Crystal; Space group; System; Theory; Theoretical surface bandgap Eg [eV]
CaCoN(101); No. 131; terminated by a half layer of Co, with Ca beneath; DFT (r2SCAN); 0.19
La2O9W2(010); No. 2; W-terminated, with 2 O beneath; DFT (r2SCAN); 3.47